DFT results

Ga4NAs2Bi (#121) by DFT (PBEsol) (remark: without LO-TO splitting) -> highest-frequency Γ mode without LO–TO splitting 519 cm^-1
FeRuSi2 (#123) by r2SCAN meta-GGA -> DOS(EF) 0.18 per eV per atom